Crystal; Space group; Method; Result
SrCd2As2; P-3m1; r2SCAN+rVV10; unit-cell volume (Z = 1) 127.2 Å³
Pt4GaSi; P4/mmm; DFT-HSE06; cell volume V (6 atoms) 94.43 Å³
NpV2O6; C2/m; DFT-HSE06; "volume of the conventional unit cell 217.1 Å³; number of atoms in the cell 18"
FeNiB2; Cm; DFT-PBEsol; "conventional cell volume 246.3 Å³; number of formula units Z 8; volume per atom 7.697 Å³"
LiCa2Fe2N3; C2/c; DFT-r2SCAN; "unit cell volume (32 atoms) 435.5 Å³; volume per atom 13.61 Å³"
CsBiS2; R-3m; DFT-r2SCAN; cell volume (hexagonal axes, Z = 3) 368.8 Å³
Dy2Mn3Sb3O14; C2/m; PBE+U; "volume of the unit cell 549.1 Å³; number of atoms in the cell 44"
GaInP2; P-4m2; MS2; "volume of the unit cell 184.7 Å³; number of formula units Z 2"
BaPt2Au4; I4/mmm; mBEEF; unit cell volume (14 atoms) 269.3 Å³
Ir2Cu2Pd; C2/m; HSEsol; "volume of the unit cell 131.4 Å³; number of formula units Z 2; volume per atom 13.14 Å³"
V6GaRh; Pm-3; DFT-PBEsol; cell volume (8 atoms) 104.9 Å³
diamond cubic Si; Fd-3m; PET-MAD-S 1.6 (machine-learned potential); "unit cell volume (8 atoms) 161.4 Å³; volume per atom 20.18 Å³"
In2AlP2As; P3m1; DFT-r2SCAN; conventional cell volume (6 atoms) 148.3 Å³
LaAl2LuO6; P3m1; DFT-r2SCAN; "volume of the conventional unit cell 127.0 Å³; number of formula units Z 1"
CdCo3O4; P3m1; DFT-PBE; volume of the conventional unit cell (8 atoms) 103.5 Å³
langasite-type STGS; -; B3LYP; "unit-cell volume 313.5 Å³; number of formula units Z 1"
MgGa2SiAs4; I-42m; r2SCAN+rVV10; volume of the conventional unit cell (16 atoms) 366.2 Å³
AlZr2Se6; P21/m; r2SCAN+rVV10; "conventional cell volume 893.5 Å³; number of atoms in the cell 36; volume per atom 24.82 Å³"
Na4AlNH4; P3m1; r2SCAN+rVV10; unit-cell volume (80 atoms) 983.2 Å³
Ba3As2P4N8O6; P-1; r2SCANh; "cell volume 313.7 Å³; number of formula units Z 1; volume per atom 13.64 Å³"
Mn2SnTiO6; R3; SevenNet-l3i5 (machine-learned potential); "unit cell volume (hexagonal axes) 356.8 Å³; number of formula units Z 3; volume per atom 11.89 Å³"
LiMgGa2; I4/mmm; DFT-r2SCAN; "cell volume 134.8 Å³; number of formula units Z 2"
CaRuSiH; P4/nmm; r2SCAN+rVV10; volume of the unit cell (8 atoms) 129.6 Å³
Ta6CN2; P-31m; DFT-HSE06; "cell volume V 120.2 Å³; number of atoms in the cell 9"
Ag2HgSiTe4; I-4; DFT-r2SCAN; "unit-cell volume (16 atoms) 506.6 Å³; volume per atom 31.66 Å³"
Li4P3; Pnma; DFT-r2SCAN; "cell volume V 439.6 Å³; number of atoms in the cell 28"
Sr2ZrRuO6; Fm-3m; r2SCAN+rVV10; "unit cell volume 521.2 Å³; number of atoms in the cell 40"
VCl3 (vanadium(III) chloride); R-3; PBE+D3(BJ); "conventional cell volume (hexagonal axes) 526.5 Å³; number of formula units Z 6"
CaPbS2; P4/mmm; r2SCAN+rVV10; "unit cell volume 99.00 Å³; number of formula units Z 1"
PtIr3Sn4; R3; DFT-PBEsol; "cell volume (hexagonal axes) 428.2 Å³; number of formula units Z 3"
TaW2N3; P-6m2; DFT-PBEsol; unit cell volume (Z = 2) 123.4 Å³
TaSnSe4; C2/m; PBE+D3(BJ); "unit-cell volume 562.8 Å³; number of formula units Z 4; volume per atom 23.45 Å³"